With r²SCAN, we obtain for Sc2CO in C2/c an interband ε2 (3 eV) of 5.9 and an interband ε2 (5 eV) of 7.7.
With r²SCAN, we obtain for Au in I4/mmm, No. 139 an interband ε2 (0.5 eV) of 0.00, an interband ε2 (0.75 eV) of 0.00, an interband ε2 (1 eV) of 0.00, an interband ε2 (1.25 eV) of 0.00, an interband ε2 (1.5 eV) of 0.00 and an interband ε2 (2 eV) of 3.4.
With r²SCAN, we obtain for La2FeCoSi2 in P-4m2, No. 115 an interband ε2 (3 eV) of 14 and an interband ε2 (5 eV) of 8.5.
With r²SCAN, we obtain for PtCu5Zn4 in C2/m, No. 12 an interband ε2 (3 eV) of 9.5 and an interband ε2 (5 eV) of 6.3.
With r²SCAN, we obtain for SrMgRh in P4/nmm an interband ε2 (0.5 eV) of 27, an interband ε2 (0.75 eV) of 38, an interband ε2 (1 eV) of 34, an interband ε2 (1.25 eV) of 24, an interband ε2 (1.5 eV) of 20 and an interband ε2 (2 eV) of 16.
With r²SCAN, we obtain for Mg3Ga4 in Immm an interband ε2 (0.5 eV) of 101, an interband ε2 (0.75 eV) of 104, an interband ε2 (1 eV) of 68, an interband ε2 (1.25 eV) of 41, an interband ε2 (1.5 eV) of 32 and an interband ε2 (2 eV) of 30.
Calculations on Hf6Sn2As in P-62m, No. 189 with r²SCAN yield an interband ε2 (0.5 eV) of 43, an interband ε2 (0.75 eV) of 34, an interband ε2 (1 eV) of 34, an interband ε2 (1.25 eV) of 34, an interband ε2 (1.5 eV) of 31 and an interband ε2 (2 eV) of 26.
With r²SCAN, we obtain for NiIr5Zn6 in Cmmm, No. 65 an interband ε2 (3 eV) of 12 and an interband ε2 (5 eV) of 5.0.
Calculations on ZnGa5Al4 in C2/m with r²SCAN yield an interband ε2 (3 eV) of 11 and an interband ε2 (5 eV) of 2.0.
With r²SCAN, we obtain for Sc3OsZn2 in Cmmm, No. 65 an interband ε2 (3 eV) of 14 and an interband ε2 (5 eV) of 9.6.
With r²SCAN, we obtain for InGa5Sn in P4/mmm, No. 123 an interband ε2 (0.5 eV) of 154, an interband ε2 (0.75 eV) of 122, an interband ε2 (1 eV) of 85, an interband ε2 (1.25 eV) of 58, an interband ε2 (1.5 eV) of 41 and an interband ε2 (2 eV) of 22.
With r²SCAN, we obtain for ScZrIn6 in P4/mmm, No. 123 an interband ε2 (0.5 eV) of 77, an interband ε2 (0.75 eV) of 34, an interband ε2 (1 eV) of 22, an interband ε2 (1.25 eV) of 24, an interband ε2 (1.5 eV) of 26 and an interband ε2 (2 eV) of 30.
Calculations on Y8PdTe4Se3 in R-3m, No. 166 with r2SCAN+rVV10 yield an interband ε2 (0.5 eV) of 43, an interband ε2 (0.75 eV) of 38, an interband ε2 (1 eV) of 23, an interband ε2 (1.25 eV) of 12, an interband ε2 (1.5 eV) of 9.2 and an interband ε2 (2 eV) of 6.1.
Calculations on ZrTa2AlC2 in P63/mmc, No. 194 with r²SCAN yield an interband ε2 (3 eV) of 17 and an interband ε2 (5 eV) of 9.9.
Calculations on Ta4NbGe3 in I4/mcm with r²SCAN yield an interband ε2 (0.5 eV) of 73, an interband ε2 (0.75 eV) of 47, an interband ε2 (1 eV) of 39, an interband ε2 (1.25 eV) of 29, an interband ε2 (1.5 eV) of 25 and an interband ε2 (2 eV) of 25.
Calculations on MoPt in Pmma with r²SCAN yield an interband ε2 (0.5 eV) of 55, an interband ε2 (0.75 eV) of 49, an interband ε2 (1 eV) of 43, an interband ε2 (1.25 eV) of 43, an interband ε2 (1.5 eV) of 33 and an interband ε2 (2 eV) of 30.
With r²SCAN, we obtain for ScMnPdPt in F-43m, No. 216 an interband ε2 (0.5 eV) of 87, an interband ε2 (0.75 eV) of 51, an interband ε2 (1 eV) of 17, an interband ε2 (1.25 eV) of 8.5, an interband ε2 (1.5 eV) of 6.3 and an interband ε2 (2 eV) of 7.4.
Calculations on NiRhCuIn in F-43m, No. 216 with r²SCAN yield an interband ε2 (3 eV) of 8.9 and an interband ε2 (5 eV) of 5.6.
Calculations on La2Pd6Si3 in P-62m with r²SCAN yield an interband ε2 (0.5 eV) of 52, an interband ε2 (0.75 eV) of 42, an interband ε2 (1 eV) of 33, an interband ε2 (1.25 eV) of 27, an interband ε2 (1.5 eV) of 24 and an interband ε2 (2 eV) of 18.
With r²SCAN, we obtain for LaCo2Sb2 in P4/nmm, No. 129 an interband ε2 (0.5 eV) of 42, an interband ε2 (0.75 eV) of 28, an interband ε2 (1 eV) of 22, an interband ε2 (1.25 eV) of 16, an interband ε2 (1.5 eV) of 17 and an interband ε2 (2 eV) of 13.
With r²SCAN, we obtain for Y2NiRhAl4 in Amm2, No. 38 an interband ε2 (0.5 eV) of 68, an interband ε2 (0.75 eV) of 32, an interband ε2 (1 eV) of 23, an interband ε2 (1.25 eV) of 23, an interband ε2 (1.5 eV) of 25 and an interband ε2 (2 eV) of 17.
With r²SCAN, we obtain for Y2Pt4InAl3 in P-4m2, No. 115 an interband ε2 (0.5 eV) of 93, an interband ε2 (0.75 eV) of 71, an interband ε2 (1 eV) of 40, an interband ε2 (1.25 eV) of 28, an interband ε2 (1.5 eV) of 20 and an interband ε2 (2 eV) of 13.
With r²SCAN, we obtain for Sc3S in Cmcm an interband ε2 (0.5 eV) of 34, an interband ε2 (0.75 eV) of 30, an interband ε2 (1 eV) of 23, an interband ε2 (1.25 eV) of 22, an interband ε2 (1.5 eV) of 19 and an interband ε2 (2 eV) of 15.
With r²SCAN, we obtain for HfNb in P4/nmm, No. 129 an interband ε2 (3 eV) of 15 and an interband ε2 (5 eV) of 15.